crystal & symmetry & system & method & remark & lattice thermal conductivity along b at 300 K by the Boltzmann equation in r2SCAN, with one element's mass changed [W/(m K)] & lattice thermal conductivity along c at 300 K by the Boltzmann equation in r2SCAN, with one element's mass changed [W/(m K)] & mean lattice thermal conductivity in grains of 20 nm at 300 K by the Boltzmann equation in r2SCAN, with one element's mass changed [W/(m K)] \\
\hline
hexagonal W5N6 & P63/mcm & temperature: 300, grain: 20, mass of: N, mass: 56.0 & Boltzmann equation in r²SCAN, with N's mass set to 56 & without scattering by electrons; metallic, and in good metals electrons carry most of the heat; the lattice part leaves out scattering by electrons, so may be too high & 25.56 & 18.45 & 6.87 \\